Within r²SCAN+rVV10, NaGaSn (space group P63mc) is found to have a conventional cell volume of 136.7 Å³, a number of formula units Z of 2 and a volume per atom of 22.79 Å³.

Within r²SCAN, CaPtZn2 (space group Cmcm) is found to have a conventional cell volume of 301.4 Å³ and a number of formula units Z of 4.

Within SevenNet-l3i5 (machine-learned potential), HfTiO4 (space group Pc) is found to have a conventional cell volume of 132.4 Å³ and a number of atoms in the cell of 12.

NOCl3 (space group P21/m) was studied in r²SCAN+D4, where its conventional cell volume equals 255.2 Å³, its number of atoms in the cell equals 10 and its volume per atom equals 25.52 Å³.